{"formula": "Cd₂VO₃(PO₄)", "sg": "Cm, no. 8", "xc": "HSE06", "calculated energy band gap [eV]": 4.41}